1. Ba3GaO5 (I4/mcm), neutral vacancy on the oxygen sublattice (VO) (6-fold site), 36-atom supercell, referenced to the pure elements: MACE-MPA-0 (machine-learned potential) E_form 0.11 eV
2. VO2(M2) (C2/m), neutral O vacancy, site 4i at 0.1 0 0.8, O-rich: r2SCAN+U E_form 3.17 eV
3. Sc2Rh4ZnGa (P4/mmm), neutral Rh-on-Sc antisite (site 1 of 2), 32-atom cell, from the pure elements: r2SCAN+SOC (remark: doubtful: it includes the strain energy of another functional's geometry) E_form 2.94 eV
4. Ta2WMoP4 (P-6m2), neutral vacancy on the tantalum sublattice (VTa), 32-atom supercell, referenced to the pure elements: r2SCAN+D3(BJ) (remark: doubtful: it includes the strain energy of another functional's geometry) E_form 3.39 eV
5. PbSnTe2 (R-3m), neutral Te vacancy, Te-rich: r2SCAN+rVV10 E_form 2.17 eV
6. CsAgAu2Se2 (C2/m), neutral Au vacancy, 36-atom cell, from the pure elements: r2SCAN+D3(BJ) (remark: doubtful: it includes the strain energy of another functional's geometry) E_form 1.20 eV
7. InGa4AlP6 (Pmm2), neutral vacancy on the phosphorus sublattice (VP) (site 1 of 6), 24-atom supercell, referenced to the pure elements: LDA (remark: doubtful: it includes the strain energy of another functional's geometry) E_form 3.31 eV
8. Ti3Mo3Ge2Si (P31m), neutral vacancy on the germanium sublattice (VGe), 27-atom supercell, referenced to the pure elements: HSE06 (remark: doubtful: it includes the strain energy of another functional's geometry) E_form 3.26 eV